First-principles data

According to r2SCAN+rVV10, the 151Eu nuclear gamma resonance (NGR) spectrum of EuCuCmTe3 in Cmcm has a Eu isomer shift relative to EuF3 of -13.0 mm/s, a nuclear quadrupole coupling constant of europium of -7.77 mm/s, a principal EFG component V_zz at the Eu site of -6.18 ×10²¹ V/m² and a Eu-site field-gradient asymmetry parameter of 0.26.
According to r²SCAN, the 151Eu nuclear gamma resonance (NGR) spectrum of SrEuCu2S2F2 in P4mm has a Eu isomer shift relative to EuF3 of -13.4 mm/s, a nuclear quadrupole coupling constant of europium of 0.27 mm/s, a principal EFG component V_zz at the Eu site of 0.21 ×10²¹ V/m² and a Eu-site field-gradient asymmetry parameter of 0.00.